First-principles data

compound; space group; theory; theoretical bandgap energy E_g from HISS [eV]; theoretical HISS minimum direct gap minus fundamental gap [eV]
monoclinic BaAg(SO₄)₂; No. 12; HISS; 3.18; 0.03